First-principles data

* VAu4 (I4/m): DFT-r2SCAN mass density 16.38 g/cm³, energy relative to competing phases 17 meV per atom, crystal binding energy relative to isolated atoms 3.76 eV/atom, total DOS at the Fermi energy 0.37 per eV per atom